First-principles data

dimolybdenum pentoxide (Cccm, No. 66)
functional: r2SCAN+U
cell volume (Z = 8): 1099 Å³
volume per atom: 19.62 Å³

fcc xenon
functional: rVV10
unit cell volume (4 atoms): 217.4 Å³

SnIn<sub>16</sub>Sr<sub>15</sub>O<sub>40</sub> (P1, No. 1)
functional: r2SCANh
unit cell volume: 1120 Å³
number of formula units Z: 1
volume per atom: 15.56 Å³

AuZnSr<sub>3</sub>Ba (Pmm2, No. 25)
functional: MACE-MPA-0 (machine-learned potential)
unit cell volume: 241.9 Å³
number of formula units Z: 1
volume per atom: 40.31 Å³

MgCd2ZnO4 (Pmm2)
functional: rev-vdW-DF2
unit cell volume: 111.1 Å³
number of atoms in the cell: 8

hcp zinc metal (P6<sub>3</sub>/mmc, No. 194)
functional: vdW-DF-cx
conventional cell volume (2 atoms): 28.62 Å³

HfY<sub>4</sub>N<sub>4</sub> (I4/m, No. 87)
functional: r2SCAN meta-GGA
unit-cell volume: 282.8 Å³
number of atoms in the cell: 18

WHfEuKO<sub>6</sub> (F-43m, No. 216)
functional: SevenNet-0 (machine-learned potential)
volume of the unit cell: 544.8 Å³
number of formula units Z: 4

NbTe2 (P-6m2)
functional: r2SCAN+D3(BJ)
cell volume (12 atoms): 319.7 Å³

GaW (I4<sub>1</sub>/amd, No. 141)
functional: DFT (PBEsol)
unit cell volume (Z = 8): 240.8 Å³

NdGaO3 (Pnma)
functional: HSE06 hybrid DFT
volume of the unit cell: 231.0 Å³
number of formula units Z: 4

Cu<sub>6</sub>Ag (Immm, No. 71)
functional: DFT (PBEsol)
cell volume (14 atoms): 169.9 Å³

HgGeF6 (R-3)
functional: HSE06 hybrid DFT
volume of the unit cell (hexagonal axes, Z = 3): 352.2 Å³

Cd<sub>2</sub>Mg<sub>2</sub>S<sub>3</sub>Se (Pmmm, No. 47)
functional: HSE06 hybrid DFT
unit cell volume: 158.4 Å³
number of formula units Z: 1

RuSi<sub>2</sub> (I4/mmm, No. 139)
functional: DFT (PBEsol)
unit cell volume (Z = 2): 77.71 Å³

Ga2AlAs3 (C2)
functional: DFT-LDA
unit cell volume (24 atoms): 530.4 Å³

MoTaCN (P3m1, No. 156)
functional: r2SCAN meta-GGA
unit cell volume (16 atoms): 171.6 Å³

Au<sub>2</sub>Mn (I4/mmm, No. 139)
functional: DFT (PBEsol)
volume of the conventional unit cell (Z = 2): 97.03 Å³

Zn<sub>2</sub>Pt (Cmmm, No. 65)
functional: r2SCAN+rVV10
cell volume V (Z = 4): 167.2 Å³
volume per atom: 13.93 Å³

Bi<sub>4</sub>Pd<sub>2</sub>Ba<sub>3</sub> (C2/m, No. 12)
functional: r2SCAN+rVV10
unit cell volume (18 atoms): 567.5 Å³
volume per atom: 31.53 Å³

VLu<sub>6</sub>K<sub>5</sub>O<sub>13</sub> (P-6m2, No. 187)
functional: r2SCAN+U
volume of the conventional unit cell: 365.5 Å³
number of formula units Z: 1

W<sub>3</sub>NbTa (I4mm, No. 107)
functional: SevenNet-l3i5 (machine-learned potential)
cell volume: 167.9 Å³
number of atoms in the cell: 10

lithium tellurate (Cmmm, No. 65)
functional: r2SCAN meta-GGA
volume of the unit cell: 156.5 Å³
number of atoms in the cell: 14

In<sub>12</sub>MgCa<sub>3</sub> (P4/mmm, No. 123)
functional: r2SCAN meta-GGA
unit cell volume (16 atoms): 405.4 Å³
volume per atom: 25.34 Å³

ScOI (C2/m)
functional: PET-MAD-S 1.6+D3(BJ) (machine-learned potential)
volume of the unit cell: 530.7 Å³
number of atoms in the cell: 24

calcium indium oxide (Fd-3m, No. 227)
functional: HSE06 hybrid DFT
unit cell volume (Z = 8): 799.9 Å³
volume per atom: 14.28 Å³

Sc<sub>3</sub>CaN (Pm-3m, No. 221)
functional: DFT-LDA
unit cell volume (5 atoms): 94.28 Å³

CsAgCdS2 (I-4m2)
functional: SevenNet-0 (machine-learned potential)
cell volume V (10 atoms): 277.9 Å³

PbGe<sub>2</sub>Si<sub>5</sub> (Pmm2, No. 25)
functional: r2SCAN meta-GGA
conventional cell volume: 182.6 Å³
number of atoms in the cell: 8

GeSi<sub>8</sub>C<sub>3</sub> (P3m1, No. 156)
functional: PET-OMAD-S (machine-learned potential)
cell volume V (12 atoms): 176.9 Å³
volume per atom: 14.74 Å³

WTaAl10 (P312)
functional: DFT (PBEsol)
unit cell volume (12 atoms): 186.2 Å³

Ca<sub>4</sub>SrO<sub>5</sub> (C2/m, No. 12)
functional: HSE06 hybrid DFT
unit-cell volume (20 atoms): 289.4 Å³